Calculated properties

Within r²SCAN with the coupling to phonons, N₄OTi₅ [C2/m] is found to have a γ (r2SCAN, with SOC correction if any) of 18.86 mJ/(mol K²). Sr7Pd5 [C2/m] was studied in r²SCAN with the coupling to phonons, where its γ (r2SCAN, with SOC correction if any) equals 15.92 mJ/(mol K²). C₂Cl₂NNb₄ [P3̄m1] (spin-orbit: if heavy) was studied in r²SCAN with the coupling to phonons, where its γ (r2SCAN, with SOC correction if any) equals 15.80 mJ/(mol K²). Within r²SCAN with the coupling to phonons, NTiV [P4/nmm] is found to have a γ (r2SCAN, with SOC correction if any) of 4.10 mJ/(mol K²).